DFT results

monoclinic AgPdS$_4$ (space group P2/c)
functional: r²SCAN
conventional cell volume: 239.6 Å³
number of atoms in the cell: 12

ScInO3 (space group R32)
functional: PBEsol
volume of the unit cell (hexagonal axes): 364.9 Å³
number of formula units Z: 6

MgO (magnesium oxide)
functional: WC
conventional cell volume: 75.18 Å³
number of formula units Z: 4
volume per atom: 9.398 Å³

NaLiBe2Bi2 (space group P-3m1)
functional: PET-OMAD-S (machine-learned potential)
unit cell volume: 125.7 Å³
number of formula units Z: 1
volume per atom: 20.96 Å³

monoclinic Al$_4$PAsSb$_2$ (space group Cm)
functional: MACE-MPA-0 (machine-learned potential)
cell volume V: 407.4 Å³
number of atoms in the cell: 16

tetragonal SnCaTe$_2$ (space group P4/mmm)
functional: PBEsol
unit cell volume: 125.3 Å³
number of atoms in the cell: 4

Ga4NP2As (space group I-42m)
functional: LDA
cell volume V: 283.1 Å³
number of atoms in the cell: 16
volume per atom: 17.69 Å³

triclinic SnRb$_2$Se$_2$S (space group P$\bar{1}$)
functional: r2SCAN+rVV10
unit cell volume (Z = 2): 415.2 Å³

rhombohedral GaInN$_2$ (space group R$\bar{3}$m)
functional: PET-OMAD-S (machine-learned potential)
cell volume (hexagonal axes): 132.0 Å³
number of formula units Z: 3
volume per atom: 11.00 Å³

rhombohedral Cu$_2$AgBa$_2$ (space group R$\bar{3}$m)
functional: r²SCAN
volume of the conventional unit cell (hexagonal axes, Z = 3): 500.5 Å³

tetragonal Ga$_2$Zn$_2$La (space group I4/mmm)
functional: PBEsol
conventional cell volume (Z = 2): 189.3 Å³

Ge2Bi2S5 (space group Cm)
functional: PET-OMat-S (machine-learned potential)
conventional cell volume (18 atoms): 465.5 Å³

orthorhombic CrO$_2$ (chromium dioxide) (space group Pbcn)
functional: r2SCAN+U
cell volume (Z = 4): 112.4 Å³

3R-molybdenum disulphide
functional: LDA
volume of the conventional unit cell (hexagonal axes, Z = 3): 151.4 Å³
volume per atom: 16.82 Å³

brizziite (sodium antimonate)
functional: PET-OMAD-S (machine-learned potential)
unit cell volume (hexagonal axes, 30 atoms): 397.5 Å³

GaN (space group P63/mmc)
functional: rev-vdW-DF2
cell volume V: 63.25 Å³
number of atoms in the cell: 4
volume per atom: 15.81 Å³